Calculated properties

formula & space group & functional & theoretical bandgap [eV] \\
\hline
Zr$_3$B$_4$S & R$\bar{3}$m, rhombohedral & r2SCAN & 0.00 \\